According to AMSET (on HSE06's bands), MgGeSb₂ (space group No. 122) (wavelength: 850, thickness: 1000, diameter: 20, bias: 1, gap: HSE06, bands: hse06) has an electron mobility in the photodiode of 3048.6 cm²/(V s) and a μ_p in the photodiode of 833.2 cm²/(V s). According to HSE, LiMn(SO₄)F (space group No. 2) has a maximum magnitude of the atomic-sphere moment μ(Mn) of 4.22 μ_B.